Within r2SCAN+rVV10, Al(111) grown on BaBr2(100), fit 2 is found to have a shortest distance across of 2.80 Å and an interface dipole of -0.104 eV.
ZrW2(100) grown on TaAs(001) was studied in r2SCAN+rVV10, where its shortest distance across equals 2.55 Å.